Calculations on Co2GeRhY2 (#12) with PET-OMat-S (machine-learned potential) yield a unit-cell volume of 199.1 Å³ and a number of atoms in the cell of 12.